Computed values

| Formula | Space group | Functional | Result |
|---|---|---|---|
| Y-Mn-Ga compound Y6Mn2Ga | Immm | DFT (r2SCAN) | unit-cell volume (Z = 4) 960.8 Å³ |
| PCoS3 | P4mm | rev-vdW-DF2 | unit-cell volume (5 atoms) 89.11 Å³ |
| L12 HfPt3 | - | hybrid DFT (HSE06) | unit-cell volume (Z = 1) 64.06 Å³ |
| Ba3CaIr2O9 (barium calcium iridium oxide) | P-3m1 | DFT (r2SCAN) | unit-cell volume (Z = 1) 210.6 Å³ |
| ErNiH3 | Pm-3m | DFT (r2SCAN) | unit-cell volume (Z = 1) 41.80 Å³ |
| Os-Ir compound Os4Ir | I4/m | DFT (r2SCAN) | unit-cell volume 140.8 Å³; number of formula units Z 2 |
| EuFe2As2 (europium iron arsenide) | I4/mmm | DFT-PBEsol | unit-cell volume (Z = 2) 160.1 Å³; volume per atom 16.01 Å³ |
| LaVO4 | I41/a | r2SCAN+D3(BJ)-ATM | unit-cell volume (24 atoms) 320.8 Å³ |
| Hf-Ta-Co compound HfTaCo4 | F-43m | DFT (r2SCAN) | unit-cell volume 316.6 Å³; number of atoms in the cell 24 |
| CdZnSSe | R3m | DFT-PBEsol | unit-cell volume (hexagonal axes) 282.8 Å³; number of formula units Z 3; volume per atom 23.57 Å³ |
| Ti-Mo-Fe-Sn compound Ti2MoFe4Sn | P4/mmm | DFT (r2SCAN) | unit-cell volume 111.8 Å³; number of formula units Z 1 |
| SrCaHf2O6 (strontium calcium hafnium oxide) | I-42m | DFT-PBE | unit-cell volume 270.1 Å³; number of atoms in the cell 20 |
| LaSbO4 | I4_1/a | hybrid DFT (HSE06) | unit-cell volume 343.1 Å³; number of atoms in the cell 24 |
| Pt-Au compound Pt5Au | P-62m | optB88-vdW | unit-cell volume 97.97 Å³; number of formula units Z 1 |
| Hf-Ta-Cr compound HfTa3Cr4 | P4/mmm | SG4 | unit-cell volume (8 atoms) 118.0 Å³; volume per atom 14.75 Å³ |
| Y4TeSe3F4 | Cm | DFT (r2SCAN) | unit-cell volume (24 atoms) 528.4 Å³ |
| Ti2ZnGe (titanium zinc germanide) | P4/mmm | r2SCAN+rVV10 | unit-cell volume 60.20 Å³; number of atoms in the cell 4; volume per atom 15.05 Å³ |
| Al2TaO5 (aluminum tantalum oxide) | P-1 | DFT (r2SCAN) | unit-cell volume 691.8 Å³; number of atoms in the cell 64 |
| Ra3BiO (radium bismuth oxide) | Pm-3m | r2SCAN+rVV10 | unit-cell volume (Z = 1) 175.1 Å³ |
| Hf2SnSe6 (hafnium tin selenide) | P-31m | r2SCAN+rVV10+SOC | unit-cell volume 233.3 Å³; number of atoms in the cell 9; volume per atom 25.92 Å³ |
| In3Al2Sb3As2 | Cm | DFT-PBEsol | unit-cell volume 590.8 Å³; number of formula units Z 2; volume per atom 29.54 Å³ |
| Hf-V-Sn compound HfVSn | P4/nmm | DFT (r2SCAN) | unit-cell volume (6 atoms) 116.9 Å³ |
| CaPd6Sn4 | P-6m2 | r2SCAN+rVV10 | unit-cell volume (11 atoms) 208.7 Å³; volume per atom 18.97 Å³ |
| CsRbCd2P2 (cesium rubidium cadmium phosphide) | P4mm | DFT-PBEsol | unit-cell volume 166.9 Å³; number of formula units Z 1 |